Computed values

Within DFT (r2SCAN), lanthanum scandium sulfide (LaScS3) (space group Pnma) is found to have a bulk modulus B of 78 GPa.
Within DFT (r2SCAN), BaSrCa2Au4Zn4 (space group C2/m) is found to have a bulk modulus B of 53 GPa.
CoNi4Zn5 intermetallic (space group P4/mmm) was studied in DFT (r2SCAN), where its bulk modulus B equals 164 GPa.
zirconium iron germanide (ZrFe6Ge6) (space group P6/mmm) was studied in DFT (r2SCAN), where its bulk modulus B equals 144 GPa.
Within DFT (r2SCAN), Fe2 Ge1 La1 P1 (space group I4mm) is found to have a bulk modulus B of 88 GPa.
Within DFT (r2SCAN), gadolinium nickel silicide (GdNi4Si) (space group Cmmm) is found to have a bulk modulus B of 166 GPa.
Within DFT-PBEsol, Sc3PdNi2 intermetallic (space group P4/mmm) is found to have a bulk modulus B of 121 GPa.
Within DFT (r2SCAN), ScZr3 intermetallic (space group Imm2) is found to have a bulk modulus B of 84 GPa.
Within r²SCAN+rVV10, chalcopyrite AgAlS2 (space group I-42d) is found to have a bulk modulus B of 73 GPa.
Within DFT (r2SCAN), LaNi4Al8 intermetallic (space group I4/mmm) is found to have a bulk modulus B of 128 GPa.
C9H16DyNaO9 (space group P-1) was studied in r²SCAN+rVV10, where its bulk modulus B equals 13 GPa.
Fe2CoAl intermetallic (space group F-43m) was studied in DFT (r2SCAN), where its bulk modulus B equals 167 GPa.